Simulation summary

## C12H12AgN3O3S in P-1
r2SCAN+rVV10 results
elastic constant C11: 25.7 GPa
elastic constant C12: 9.1 GPa
elastic constant C13: 14.0 GPa
elastic constant C22: 22.8 GPa
elastic constant C23: 8.1 GPa
elastic constant C33: 22.7 GPa

## MgZnMnF6 in P-31c
r2SCAN+U results
elastic constant C11: 160 GPa
elastic constant C12: 82.0 GPa
elastic constant C13: 75.6 GPa
elastic constant C33: 108 GPa
elastic constant C44: 49.7 GPa
elastic constant C15: 5.9 GPa

## V4MoRu3 in Pmmm
r²SCAN results
elastic constant C11: 424 GPa
elastic constant C12: 173 GPa
elastic constant C13: 162 GPa
elastic constant C22: 400 GPa
elastic constant C23: 193 GPa
elastic constant C33: 405 GPa

## Ba5Mg4In4 in I4/m
r²SCAN results
remark: elastically unstable
elastic constant C16: 6.0 GPa

## Y6GeSe5 in C2/m
r²SCAN results
elastic constant C44: 65.0 GPa
elastic constant C55: 64.7 GPa
elastic constant C66: 47.5 GPa
elastic constant C15: -23.3 GPa
elastic constant C25: 23.5 GPa
elastic constant C35: 0.6 GPa

## Mg(AsF6)2 in P-1
r2SCAN+rVV10 results
elastic constant C44: 20.8 GPa
elastic constant C55: 19.2 GPa
elastic constant C66: 22.9 GPa
elastic constant C14: -5.5 GPa
elastic constant C15: -3.3 GPa
elastic constant C16: -0.7 GPa

## (H3O)UVO6 in P21/c
r2SCAN+rVV10 results
elastic constant C46: -6.8 GPa

## Y4RuAu in C2/c
r²SCAN results
elastic constant C11: 90.8 GPa
elastic constant C12: 52.2 GPa
elastic constant C13: 39.9 GPa
elastic constant C22: 97.1 GPa
elastic constant C23: 35.5 GPa
elastic constant C33: 97.9 GPa

## Ni2PtSi4 in R-3m
r²SCAN results
elastic constant C11: 266 GPa
elastic constant C12: 174 GPa
elastic constant C13: 88.1 GPa
elastic constant C33: 395 GPa
elastic constant C44: 85.9 GPa
elastic constant C14: 11.4 GPa

## Hf3ZrIn2C2 in P3m1
r²SCAN results
elastic constant C11: 286 GPa
elastic constant C12: 67.3 GPa
elastic constant C13: 64.9 GPa
elastic constant C33: 255 GPa
elastic constant C44: 87.6 GPa
elastic constant C14: -1.3 GPa

## InGa3N4 in Cm
r²SCAN results
elastic constant C44: 88.3 GPa
elastic constant C55: 102 GPa
elastic constant C66: 81.6 GPa
elastic constant C15: 24.7 GPa
elastic constant C25: -10.6 GPa
elastic constant C35: -7.8 GPa

## Ag4Al7 in C2/m
r²SCAN results
elastic constant C46: -1.4 GPa